lanthanum titanium antimonide (La<sub>3</sub>TiSb<sub>5</sub>) [#193]
functional: r2SCAN+rVV10
DOS-weighted average of E − E<sub>F</sub> over occupied Sb 5s states: -9.24 eV
5p orbital population per Sb atom (occupied states): 3.5
DOS-weighted average of E − E<sub>F</sub> over occupied Sb 5p states: -2.49 eV

In2Bi [Fmmm]
functional: r2SCAN+rVV10
DOS-weighted average of E − E<sub>F</sub> over occupied Bi 6p states: -2.85 eV

Ca-In-Sn-Bi compound CaIn<sub>2</sub>SnBi<sub>2</sub> [#26]
functional: r2SCAN+rVV10
DOS-weighted average of E − E<sub>F</sub> over occupied Sn 5p states: -2.82 eV
6s orbital population per Bi atom (occupied states): 1.8
DOS-weighted average of E − E<sub>F</sub> over occupied Bi 6s states: -11.09 eV
6p orbital population per Bi atom (occupied states): 3.4
DOS-weighted average of E − E<sub>F</sub> over occupied Bi 6p states: -2.93 eV

La<sub>3</sub>Sb<sub>2</sub>P [#70]
functional: r2SCAN+rVV10
DOS-weighted average of E − E<sub>F</sub> over occupied Sb 5p states: -1.55 eV
3p orbital population per P atom (occupied states): 4.0
DOS-weighted average of E − E<sub>F</sub> over occupied P 3p states: -1.90 eV

calcium tin arsenide (CaSnAs) [#129]
functional: r2SCAN+rVV10
DOS-weighted average of E − E<sub>F</sub> over occupied As 4p states: -2.13 eV

AgNb3VS8 [R3m]
functional: r2SCAN+rVV10
DOS-weighted average of E − E<sub>F</sub> over occupied S 3p states: -3.47 eV

SrGa2Sb2 [R-3m]
functional: r2SCAN+rVV10
DOS-weighted average of E − E<sub>F</sub> over occupied Sb 5p states: -3.14 eV

SrIn3Bi3 [P21/m]
functional: r2SCAN+rVV10
DOS-weighted average of E − E<sub>F</sub> over occupied Bi 6p states: -2.69 eV

Sn<sub>6</sub>AsSe<sub>3</sub>S<sub>2</sub> [#12]
functional: r2SCAN+rVV10
DOS-weighted average of E − E<sub>F</sub> over occupied As 4p states: -3.20 eV
4p orbital population per Se atom (occupied states): 4.5
DOS-weighted average of E − E<sub>F</sub> over occupied Se 4p states: -3.43 eV
3p orbital population per S atom (occupied states): 4.6
DOS-weighted average of E − E<sub>F</sub> over occupied S 3p states: -3.62 eV

Rb3LiU2Se6 [C2/m]
functional: r2SCAN+rVV10
DOS-weighted average of E − E<sub>F</sub> over occupied Se 4p states: -2.65 eV

Sn<sub>6</sub>As<sub>2</sub>TeS<sub>3</sub> [#12]
functional: r2SCAN+rVV10
DOS-weighted average of E − E<sub>F</sub> over occupied As 4p states: -3.15 eV
5s orbital population per Te atom (occupied states): 1.8
DOS-weighted average of E − E<sub>F</sub> over occupied Te 5s states: -11.48 eV
5p orbital population per Te atom (occupied states): 4.3
DOS-weighted average of E − E<sub>F</sub> over occupied Te 5p states: -2.97 eV
3p orbital population per S atom (occupied states): 4.6

uranium molybdenum carbide (UMoC<sub>2</sub>) [#62]
functional: r²SCAN
DOS-weighted average of E − E<sub>F</sub> over occupied C 2p states: -3.47 eV